Calculations on IrMo (Cmmm) with PBEsol+DMFT yield an electronic specific-heat coefficient γ of 4.404 mJ/(mol K²). With PBEsol+DMFT, we obtain for Al3CuLiNiZr3 (P-62c) (at p = 3 GPa) an electronic specific-heat coefficient γ of 11.457 mJ/(mol K²). Calculations on Ca3Ir3La2O14 (C2/m) with DFT-r2SCAN yield an E_hull of 0.0 meV per atom, a cohesive energy of 5.64 eV atom⁻¹, a DOS at EF of 0.07 per eV per atom, a band-structure Sommerfeld coefficient γ_band of 4.0 mJ/(mol K²), a density of 6.85 g/cm^3 and a formation energy with SOC of -2.234 eV atom⁻¹. With PBEsol+DMFT, we obtain for LaTi2GaC (P4/mmm) an electronic specific-heat coefficient γ of 20.695 mJ/(mol K²). With DFT-r2SCAN, we obtain for Cr3CoPd12 (P4/mmm) an E_hull of 11 meV per atom, a cohesive energy of 4.14 eV atom⁻¹, a DOS at EF of 1.35 per eV per atom, a band-structure Sommerfeld coefficient γ_band of 50.9 mJ/(mol K²) and a density of 10.59 g/cm^3. Calculations on PdPuRuU (F-43m) with DFT-r2SCAN yield an E_hull of 97 meV per atom, a cohesive energy of 5.15 eV atom⁻¹, a DOS at EF of 0.48 per eV per atom, a band-structure Sommerfeld coefficient γ_band of 4.48 mJ/(mol K²), a density of 16.5 g/cm^3 and a formation energy with SOC of -0.416 eV atom⁻¹. Calculations on HfS2Te2V (P-6m2) (lattice fixed to that of HfMoS2Te2) with PBEsol+DMFT yield an electronic specific-heat coefficient γ of 21.768 mJ/(mol K²). Calculations on Nb4As3 (Cmcm) with DFT-r2SCAN yield an E_hull of 24 meV per atom, a cohesive energy of 5.61 eV atom⁻¹, a DOS at EF of 0.50 per eV per atom, a band-structure Sommerfeld coefficient γ_band of 8.33 mJ/(mol K²) and a density of 8.08 g/cm^3. Calculations on alpha-AlF3 (R-3c) with r2SCAN, harmonic yield an upper edge divided by lower edge of the lowest-frequency gap in the r2SCAN phonon spectrum (set to 1 without a gap) of 1, a zero-point energy EZP from r2SCAN phonons of 72.2 meV per atom and a S_vib(298 K, r2SCAN) of 65.6 J/(mol K). Experimentally, AlF3 (R-3c) has a standard entropy of 67 J/(mol K) (298 K). Calculations on AlPt2Sr2 (Fdd2) with DFT-r2SCAN yield an E_hull of 15 meV per atom, a cohesive energy of 4.66 eV atom⁻¹, a DOS at EF of 0.46 per eV per atom, a band-structure Sommerfeld coefficient γ_band of 5.45 mJ/(mol K²), a density of 8.17 g/cm^3 and a formation energy with SOC of -0.925 eV atom⁻¹. Calculations on Cu3MgTi2 (P4/mmm) (lattice fixed to that of MgTi2Pd3) with PBEsol+DMFT yield an electronic specific-heat coefficient γ of 20.436 mJ/(mol K²). Calculations on Cu3Ni (Pmmm) with DFT-r2SCAN yield a lowest Γ-point phonon frequency excluding acoustic modes (imaginary reported as negative) of 128.4 cm^-1, a mean coefficient of linear thermal expansion at T = 300 K of 12.94 ppm/°C, a mode-averaged Grüneisen parameter at T = 300 K of 1.977, an isobaric heat capacity Cp at T = 300 K of 96.60 J/(mol K) and an entropy at 298.15 K of 120.64 J/(mol K). Calculations on Sr2TiO4 (P21/c) with DFT-r2SCAN yield a CV at 50 K of 30.1 J/(mol K), a CV at 100 K of 74.2 J/(mol K), a CV at 200 K of 119.0 J/(mol K), a CV at 298 K of 140.7 J/(mol K), a CV at 600 K of 163.8 J/(mol K) and a CV at 1000 K of 170.1 J/(mol K). Measurements on Sr2TiO4 (I4/mmm) find a heat capacity of 34.34 cal/(mol K) (298 K). Calculations on a (010) film of WIrCo2 (about 9 Å thick ({10-10} on the underlying hexagonal axes), with Ru for the outermost Ir) with PBEsol+DMFT yield an electronic specific-heat coefficient γ of 19.408 mJ/(mol K²). Calculations on GaGe2Y (P4/mmm) with DFT-r2SCAN yield an E_hull of 125 meV per atom, a cohesive energy of 4.11 eV atom⁻¹, a DOS at EF of 0.38 per eV per atom, a band-structure Sommerfeld coefficient γ_band of 3.56 mJ/(mol K²) and a density of 6.43 g/cm^3. With DFT-r2SCAN, we obtain for CuO6PtW (Pc) a CV at 50 K of 22.5 J/(mol K), a CV at 100 K of 65.7 J/(mol K), a CV at 200 K of 129.6 J/(mol K), a CV at 298 K of 166.5 J/(mol K), a CV at 600 K of 206.1 J/(mol K) and a CV at 1000 K of 216.9 J/(mol K).